Li3TaS3Te [No. 160]; HSE06 hybrid DFT; cell volume V (hexagonal axes, Z = 3): 714.5 Å³
GdCu2Ge2 [No. 139]; DFT (PBEsol); cell volume V (Z = 2): 164.9 Å³
Mg2SbN3 [No. 63]; HSE06+D3; unit cell volume (24 atoms): 292.3 Å³
SrNi4B4 [No. 86]; r2SCAN meta-GGA; unit-cell volume: 194.8 Å³; number of atoms in the cell: 18
Li4H8O4BrCl3 [No. 6]; DFT (PBEsol); volume of the conventional unit cell: 222.2 Å³; number of atoms in the cell: 20
beta-vanadia; r2SCAN+rVV10; unit cell volume (Z = 2): 156.0 Å³
ZrTiS6 [Pm]; PET-OMat-S+D3(BJ) (machine-learned potential); conventional cell volume (8 atoms): 151.5 Å³
Ag2CuNbO4 [No. 187]; DFT (PBEsol); unit cell volume: 104.6 Å³; number of formula units Z: 1
RbScTe2 [P63/mmc]; DFT (PBEsol); unit cell volume: 262.9 Å³; number of atoms in the cell: 8; volume per atom: 32.86 Å³
In2GaAsPSb [No. 1]; CAM-B3LYP; volume of the unit cell: 164.5 Å³; number of formula units Z: 1
CdZnTe2 [No. 160]; bond-order (force field); unit cell volume (hexagonal axes): 368.1 Å³; number of formula units Z: 3; volume per atom: 30.67 Å³
Pt3Ge2 [No. 63]; r2SCAN meta-GGA; volume of the unit cell: 323.6 Å³; number of formula units Z: 4